First-principles data

We ran MACE-MPA-0 (machine-learned potential) on TaMo₈ (I4/mmm, no. 139) and found that its cell volume V (18 atoms) is 287.2 Å³.

When Ga₄NAs₂Sb (Pmm2, no. 25) is calculated with PBEsol, the cell volume V is 163.6 Å³ and the number of formula units Z is 1.

We ran HSE06 on LiBeSb (P6₃mc, no. 186) and found that its cell volume V is 100.0 Å³ and its number of atoms in the cell is 6.

When V₃Cr₃W₂ (C2, no. 5) is calculated with SevenNet-l3i5 (machine-learned potential), the cell volume V is 213.1 Å³ and the number of formula units Z is 2.

When ordered Mg₀.₇₅Zn₀.₂₅O (P-6m2, no. 187) is calculated with LDA, the cell volume V (8 atoms) is 86.68 Å³ and the volume per atom is 10.84 Å³.

When NbSiC2 (P3m1) is calculated with PBE, the cell volume V (8 atoms) is 98.78 Å³.

When ZnCdP4 (Pc) is calculated with vdW-DF-C09, the cell volume V is 254.0 Å³ and the number of formula units Z is 2.

When BaCaHf₂O₆ (Amm2, no. 38) is calculated with PBEsol, the cell volume V is 276.6 Å³ and the number of formula units Z is 2.

When Ir₂Co₃ (I4/mmm, no. 139) is calculated with PET-OMat-S (machine-learned potential), the cell volume V is 124.6 Å³ and the number of atoms in the cell is 10.

When CaFeCmO4 (Cmc21) is calculated with r²SCAN+U, the cell volume V is 357.0 Å³, the number of atoms in the cell is 28 and the volume per atom is 12.75 Å³.

When NbTe₂ (Fd-3m, no. 227) is calculated with r²SCAN+rVV10, the cell volume V (Z = 16) is 1302 Å³ and the volume per atom is 27.12 Å³.

When Cs2PtBrCl3 (Amm2) is calculated with r2SCAN, the cell volume V is 538.7 Å³ and the number of atoms in the cell is 14.

When Pb₃STe₂ (P-3m1, no. 164) is calculated with LDA, the cell volume V is 176.0 Å³ and the number of atoms in the cell is 6.

We ran GFN1-xTB (tight binding) on B1 GaN and found that its cell volume V (Z = 4) is 88.06 Å³.

We ran r2SCAN on Ca₂Ti₂SnSiO₁₀ (C2, no. 5) and found that its cell volume V is 396.3 Å³ and its number of atoms in the cell is 32.

When IrPtSi₂ (P2₁/m, no. 11) is calculated with PBEsol, the cell volume V is 116.1 Å³ and the number of formula units Z is 2.